First-principles data

orthorhombic MgZnMnO4 in Imma
functional: r2SCAN
total spin moment: 0.00 μB/formula unit

trigonal Ba3Fe2PbO9 in P-3m1
functional: BLYP
remark: not the ground state
net magnetic moment: 7.85 μB/formula unit

orthorhombic RhBeAl in Pnma
functional: r2SCAN
total magnetic moment: 0.00 μB per formula unit

hexagonal TiVInC in P-6m2
functional: r2SCAN
total magnetic moment: 0.00 μB per formula unit

tetragonal RbCuMnSe2 in I-4m2
functional: r2SCAN
magnetic moment per formula unit: 0.00 μB

IrBrF5 in P-1
functional: r2SCAN
total magnetic moment per formula unit: 0.00 μB

rhombohedral Ti3Cd2 in R-3m
functional: WC
remark: another spin order may be lower
magnetic moment per formula unit: 2.11 μB

monoclinic Li7Co4O12 in C2
functional: r²SCAN+U
remark: the magnetic order is undecided
net magnetic moment per f.u.: 3.00 Bohr magnetons

orthorhombic manganese(II) telluride (MnTe) in Cmcm
functional: HSE06
magnetic moment per formula unit: 0.00 μB

tetragonal SrTl3 in I4/mmm
functional: r2SCAN
net moment per formula unit: 0.00 μB

tetragonal K3W2O7 in I4/mmm
functional: r²SCAN+rVV10
net magnetic moment: 0.00 μB/formula unit

rhombohedral RbNdF4 in R-3m
functional: r²SCAN+U
remark: 4f moments left out
magnetic moment: 0.00 μB/formula unit

trigonal TlAu3Se2 in P-3m1
functional: r²SCAN+rVV10
net magnetic moment: 0.00 μB per formula unit

orthorhombic Y5Mg2Fe2 in Cmce
functional: r2SCAN
total magnetic moment per formula unit: 0.00 μB

triclinic MnBO3 in P-1
functional: r²SCAN+U
magnetic moment: 4.0 μB per formula unit

trigonal Be2Fe(PO4)2 in P-3
functional: r²SCAN+U
remark: the magnetic order is undecided
magnetic moment: 4.00 μB per formula unit